Simulation summary

We ran r2SCAN meta-GGA on amorphous Mg54Ti21Fe18Ni7 (remark: a learned potential made the glass; the alloy has partly unmixed; this method failed its lab check) and found that its vibrational thermal conductivity κ_vib (300 K) is 0.71 W/m-K.

When Cu₆₇Co₂₂P₁₁ metallic glass is calculated with r2SCAN meta-GGA (remark: a learned potential made the glass; the alloy has partly unmixed; some cells are partly ordered; this method failed its lab check), the vibrational thermal conductivity κ_vib (300 K) is 0.81 W/m-K.

When Fe₄₆B₃₁Co₁₃Hf₁₀ metallic glass is calculated with r2SCAN meta-GGA (remark: a learned potential made the glass; this method failed its lab check), the vibrational thermal conductivity κ_vib (300 K) is 0.64 W/m-K.